## Al4Ca2NiPt3 (P-4m2)
r2SCAN results
spectral width of the hyperbolic regime: 0.00 eV
average interband contribution to Im(ε) in the 800–2500 nm range: 49

## C2PTe3Y6 (C2/m)
r2SCAN results
spectral width of the hyperbolic regime: 0.21 eV
average interband contribution to Im(ε) in the 800–2500 nm range: 0.78

## GeIn3Y2 (Pmm2)
r2SCAN results
spectral width of the hyperbolic regime: 0.00 eV
average interband contribution to Im(ε) in the 800–2500 nm range: 37

## Au2CuGaZn (P21/m)
r2SCAN results
spectral width of the hyperbolic regime: 0.00 eV
average interband contribution to Im(ε) in the 800–2500 nm range: 57

## CuInMg3 (C2/m)
r2SCAN results
spectral width of the hyperbolic regime: 0.00 eV
average interband contribution to Im(ε) in the 800–2500 nm range: 39

## Ba2CuIn7 (P-4m2)
r2SCAN results
spectral width of the hyperbolic regime: 0.00 eV
average interband contribution to Im(ε) in the 800–2500 nm range: 27

## RhZnZr4 (I422)
r2SCAN results
spectral width of the hyperbolic regime: 0.00 eV
average interband contribution to Im(ε) in the 800–2500 nm range: 65

## AlRu3Sc2 (Cmmm)
r2SCAN results
spectral width of the hyperbolic regime: 0.00 eV
average interband contribution to Im(ε) in the 800–2500 nm range: 29